Calculated properties

compound & case & measured & theory & calculated optical gap [eV] \\
\hline
B1 lead sulfide & r2SCAN+rVV10 optimized structure & band gap = 0.4 eV (galena) & r2SCAN+rVV10 with independent particles and G0W0's gap, where absorption reaches 1 per μm & 1.03 \\